First-principles data

PBEsol+DMFT predicts that tetragonal SrCo<sub>4</sub>P<sub>3</sub> [P4/mmm, No. 123] (fixed SrRh<sub>4</sub>P<sub>3</sub> cell) has a coefficient of the T-linear term in the electronic heat capacity of 23.816 mJ/(mol K²). r2SCAN+rVV10 gives tetragonal RbAl(NH<sub>2</sub>)<sub>4</sub> [P4/n, No. 85] a vibrational entropy S<sub>vib</sub> at T = 50 K of 25 J/(mol K), a vibrational entropy S<sub>vib</sub> at T = 100 K of 66 J/(mol K), a vibrational entropy S<sub>vib</sub> at T = 200 K of 137 J/(mol K), a vibrational entropy S<sub>vib</sub> at T = 298 K of 200 J/(mol K), a vibrational entropy S<sub>vib</sub> at T = 600 K of 346 J/(mol K) and a vibrational entropy S<sub>vib</sub> at T = 1000 K of 476 J/(mol K). PBEsol+DMFT predicts that tetragonal Hf<sub>2</sub>Rh<sub>2</sub>In (100) [P4/mbm, No. 127] (7.5 Å thin film) has a coefficient of the T-linear term in the electronic heat capacity of 14.460 mJ/(mol K²). PBEsol+DMFT predicts that cubic VCu<sub>2</sub>Al [Fm-3m, No. 225] has a coefficient of the T-linear term in the electronic heat capacity of 34.616 mJ/(mol K²). DFT (r2SCAN) predicts that Hf3NbRh2 [P4/mmm] has an energy above the ground-state hull of 26 meV atom⁻¹, a crystal binding energy relative to isolated atoms of 6.68 eV/atom, a D(E<sub>F</sub>) of 0.64 per eV per atom, a bare electronic specific heat coefficient γ of 9.06 mJ/(mol K²), a density of 12.8 g/cm³ and a formation energy E<sub>f</sub> calculated with spin–orbit coupling (SOC) of -0.623 eV/atom. DFT (r2SCAN) gives orthorhombic Mg<sub>6</sub>NiPd<sub>5</sub> [Cmmm, No. 65] an energy above the ground-state hull of 17 meV atom⁻¹, a crystal binding energy relative to isolated atoms of 3.56 eV/atom, a D(E<sub>F</sub>) of 0.33 per eV per atom, a bare electronic specific heat coefficient γ of 9.4 mJ/(mol K²) and a density of 6.63 g/cm³. r2SCAN+rVV10 gives glassy CaO-Al<sub>2</sub>O<sub>3</sub>-SiO<sub>2</sub> (molar ratio 49.1:22.7:28.2) (remark: a learned potential made the glass) a S<sub>vib</sub>(300 K) of 2.01 k_B per atom and a ZPVE of 83.2 meV atom⁻¹. DFT (r2SCAN) predicts that SrPd12B6 [R-3m] has an energy above the ground-state hull of 81 meV atom⁻¹, a crystal binding energy relative to isolated atoms of 4.92 eV/atom, a D(E<sub>F</sub>) of 0.34 per eV per atom, a bare electronic specific heat coefficient γ of 15.2 mJ/(mol K²) and a density of 9.20 g/cm³. DFT (r2SCAN) predicts that tetragonal NbNiZn<sub>2</sub> [P4/mmm, No. 123] has an energy above the ground-state hull of 95 meV atom⁻¹, a crystal binding energy relative to isolated atoms of 3.66 eV/atom, a D(E<sub>F</sub>) of 0.53 per eV per atom, a bare electronic specific heat coefficient γ of 5.00 mJ/(mol K²) and a density of 8.54 g/cm³. DFT (r2SCAN) gives cubic MgNbRuIr [F-43m, No. 216] an energy above the ground-state hull of 0.0 meV atom⁻¹, a crystal binding energy relative to isolated atoms of 5.93 eV/atom, a D(E<sub>F</sub>) of 0.03 per eV per atom, a bare electronic specific heat coefficient γ of 0.24 mJ/(mol K²), a density of 11.2 g/cm³ and a formation energy E<sub>f</sub> calculated with spin–orbit coupling (SOC) of -0.534 eV/atom. DFT (r2SCAN) gives tetragonal Cr<sub>2</sub>Al [I4/mmm, No. 139] a crystal binding energy relative to isolated atoms of 3.67 eV/atom, a D(E<sub>F</sub>) of 0.09 per eV per atom, a bare electronic specific heat coefficient γ of 0.66 mJ/(mol K²) and a density of 5.42 g/cm³. When it is measured, the density is 5.633 g/cm³ (X-ray). r2SCAN+rVV10 gives rhombohedral Cs<sub>4</sub>UNp<sub>3</sub>Se<sub>8</sub> [R-3m, No. 166] an energy above the ground-state hull of 0.0 meV atom⁻¹, a crystal binding energy relative to isolated atoms of 4.60 eV/atom, a D(E<sub>F</sub>) of 0.04 per eV per atom, a bare electronic specific heat coefficient γ of 1.6 mJ/(mol K²), a density of 6.47 g/cm³ and a formation energy E<sub>f</sub> calculated with spin–orbit coupling (SOC) of -1.675 eV/atom.